First-principles data

Crystal & Space group & Theory & Result \\
\hline
C14H18Cl2N2O2 & P-1 & r2SCAN+rVV10 shifted to the HSE06 gap & principal refractive index at 589 nm (axis inclined 39° to c) 1.58; refractive index at 589 nm in a direction 39° from the a axis 1.91; real part of the refractive index at 589 nm with the electric field 41° off the b axis 2.04 \\
C8H14CuO12 & P21, No. 4 & r2SCAN+rVV10 shifted to the HSE06 gap & refractive index along the c axis at 589 nm 1.54; refractive index along the a axis at 589 nm 1.58; refractive index along the b axis at 589 nm 1.60 \\